Compound  Space group  System  Functional  Remark  Formation enthalpy [eV/atom]
Tl3Zr6N4  Cmcm, orthorhombic  no spin  DFT (r2SCAN)  -  -1.21
CaYGa  Pnma  -  DFT (r2SCAN)  -  -0.49
TaMo6  Fmmm  -  mBEEF  doubtful: it includes the strain energy of another functional's geometry  -0.04
Ba6STeSe4  C2/m, monoclinic  -  AM05  doubtful: it includes the strain energy of another functional's geometry  -1.99
Mg2Zr2PdPtIn2  P-4m2  -  r²SCAN+rVV10  doubtful: it includes the strain energy of another functional's geometry  -0.56
Nb2Te  C2/m  -  hybrid DFT (HSE06)  doubtful: it includes the strain energy of another functional's geometry  -0.39
NaTlCuCl6  C2  -  r²SCAN+U+rVV10  -  -1.08
Be2SnGePAs3  P1  -  DFT (r2SCAN)  -  -0.26
LaY2Cu  P4/mmm, tetragonal  -  DFT (r2SCAN)  -  -0.07
Mg2HfGeSe6  R3, rhombohedral  -  rMS-RPBEl  -  -0.81
Sr8Rh3NbO16  I-42m, tetragonal  -  DFT (r2SCAN)  -  -2.50
BaRuTeO6  P312, trigonal  -  DFT (r2SCAN)  -  -1.71
LiRhSe2  R3m, rhombohedral  -  rSCAN  doubtful: it includes the strain energy of another functional's geometry  -0.80
TiRu2Ge  Fm-3m  -  PET-OMAD-S (machine-learned potential)  -  -0.74
LaV2O6(IO3)  Pbcm, orthorhombic  -  DFT (r2SCAN)  -  -2.26
La3BiSe3  R3c, rhombohedral  -  r²SCAN+rVV10  -  -2.04